We ran PBEsol on Mg₂LuBiO₆ [R3] (remark: without LO-TO splitting) and found that its highest phonon wavenumber at q = 0 (without LO–TO splitting) is 605 cm^-1.